Simulation summary

| Crystal | Space group | Functional | Result |
|---|---|---|---|
| Ca3Cd3CoO8 | R-3m | r2SCAN+U | avg. spin mag. moment per Co (own + induced) 1 μ_B |
| AgF<sub>5</sub>Ru | C2/c | DFT-r2SCAN | avg. spin mag. moment per Ru (own + induced) 2 μ_B |
| CaCu<sub>3</sub>O<sub>12</sub>Pt<sub>4</sub> | Im-3 | DFT-r2SCAN | avg. spin mag. moment per Cu (own + induced) 1 μ_B |
| MnN<sub>3</sub>Sr<sub>2</sub> | Cmce | DFT-r2SCAN | avg. spin mag. moment per Mn (own + induced) 1.7 μ_B |
| Cr<sub>2</sub>NiV<sub>3</sub> | P4/mmm | DFT-r2SCAN | avg. spin mag. moment per Cr (own + induced) 1.77 μ_B |
| K<sub>2</sub>Ni<sub>2</sub>O<sub>6</sub>Te | C2/m | r2SCAN+U | avg. spin mag. moment per Ni (own + induced) 2 μ_B |
| AlCrFeTi | F-43m | DFT-r2SCAN | avg. spin mag. moment per Cr (own + induced) 2.99 μ_B |
| IrLaO<sub>6</sub>Ra<sub>2</sub> | Fm-3m | DFT-r2SCAN | avg. spin mag. moment per Ir (own + induced) 1.98 μ_B |
| C3H7CoNO7 | P212121 | r2SCAN+U+rVV10 | avg. spin mag. moment per Co (own + induced) 3 μ_B |
| CoF<sub>4</sub>K | Cmcm | r2SCAN+U | avg. spin mag. moment per Co (own + induced) 4 μ_B |
| Cu<sub>2</sub>FeIrO<sub>4</sub> | P-3m1 | r2SCAN+U | avg. spin mag. moment per Fe (own + induced) 5 μ_B |
| Pd(AsF6)2 | P-1 | r2SCAN+rVV10 | avg. spin mag. moment per Pd (own + induced) 2 μ_B |
| ScZrMoO6 | P42nm | r2SCAN+U | avg. spin mag. moment per Mo (own + induced) 1 μ_B |
| BaPb2MnCl8 | P2/m | r2SCAN+U+rVV10 | avg. spin mag. moment per Mn (own + induced) 5 μ_B |
| O<sub>7</sub>ReSm<sub>3</sub> | Amm2 | DFT-r2SCAN | avg. spin mag. moment per Re (own + induced) 1.78 μ_B |
| C<sub>16</sub>H<sub>14</sub>CoN<sub>4</sub>O<sub>2</sub>S<sub>2</sub> | P-1 | r2SCAN+rVV10 | avg. spin mag. moment per Co (own + induced) 3 μ_B |